With r2SCAN meta-GGA, we obtain for cubic ZnAgLa₂ (Fm3̄m) an unscreened Drude plasma energy of 4.36 eV, a position of the lowest plasmon resonance of 4.79 eV, a photon-energy span of the clear window above the plasmon of 0.00 eV, a Q_LSP (−ε′/ε″) at 633 nm of 0.27, an α_s (opaque sample) of 40 % and a T_vis of a 10 nm film of 27 %.